Calculated properties

Sn$_2$Ba$_3$O$_5$S$_2$ (I4/mmm)
functional: r²SCAN+rVV10
remark: or more
maximum eigenvalue of the hole effective-mass tensor: 50 m₀